DFT results

- CrFe2Ir in I-4m2, No. 119: DFT-r2SCAN conventional cell volume 103.8 Å³, number of atoms in the cell 8
- ordered Fe2Si1.5Ge1.5 in C222, No. 21: DFT-PBEsol conventional cell volume (40 atoms) 498.5 Å³
- Cu20TaO12(AsO4)7 in P1: r²SCAN+U conventional cell volume (Z = 1) 792.9 Å³
- CoAl in P-6m2, No. 187: EAM (force field) (remark: doubtful: it relaxed to a cell whose proportions differ from the given one's by over 8%) conventional cell volume (Z = 1) 26.93 Å³, volume per atom 13.47 Å³
- GeSi3 in Cmcm, No. 63: DFT-PBEsol conventional cell volume 329.8 Å³, number of formula units Z 4
- Ga2AlAs3 in Cc, No. 9: GFN1-xTB (tight binding) conventional cell volume (Z = 4) 556.5 Å³, volume per atom 23.19 Å³
- ZrPtPd4 in F-43m, No. 216: DFT-r2SCAN conventional cell volume 388.1 Å³, number of formula units Z 4
- Mn4SiO7 in P63, No. 173: r²SCAN+U conventional cell volume 271.9 Å³, number of formula units Z 2, volume per atom 11.33 Å³